Simulation summary

crystal  space group  system  method  remark  (-/0) defect level above the top of the valence band [eV]  (-/0) defect level below the bottom of the conduction band [eV]  (2-/-) defect level above the top of the valence band [eV]  (2-/-) defect level below the bottom of the conduction band [eV]
molybdenite (MoS2)  P63/mmc  Ca_Mo  r2SCAN+rVV10 with HSE06 band edges  further charges may be stable  0.27  1.20  0.74  0.73